Computed values

Hf [Fm-3m] by GGA-PBEsol → elastic constant C44 67.08 GPa, Drude plasma energy (mean over directions) 6.599 eV, resistivity times mean free path, ρλ (mean over directions) 5.906 10⁻¹⁶ Ω m², Poisson's ratio (Hill average) 0.306, longitudinal speed of sound in a polycrystal 3.540 km/s, transverse speed of sound in a polycrystal 1.872 km/s; vs observed: Hf (P63/mmc): longitudinal speed of sound 3840 m/s (polycrystal); Hf (hcp, P63/mmc): Poisson's ratio 0.26 (298 K), transverse speed of sound 2000 m/s, or 2 km/s